crystal, space group, theory, B0 [GPa]
VNO, P21/c, PBEsol, 256